First-principles data

Cl6CoHf [No. 15] by r²SCAN+U+rVV10 -> effective mass of electrons in the layer plane 9.7 mₑ, electron density-of-states effective mass 11 mₑ, effective density of states in the conduction band at 300 K 9.2e+20 per cm³, E(next same-spin CB) − E(lowest CB) 0.62 eV, hole effective mass mp* 11 mₑ, in-plane hole mass 8.4 mₑ